r²SCAN gives tetragonal Li₂PdF₆ (P4₂/mnm) a highest longitudinal-optic (LO) polar mode frequency of 654 cm^-1.
optB88-vdW predicts that tetragonal Ba₂SeH₂ (I4/mmm) has a mean atomic volume of 24.9 Å³ per atom.
r²SCAN predicts that monoclinic LiTh₂(PO₄)₃ (Cc) has a formation energy of -3.11 eV atom⁻¹.
PBEsol predicts that orthorhombic La₈Ga₆AlTl (Fmm2) has a mean atomic volume of 27.4 Å³ per atom.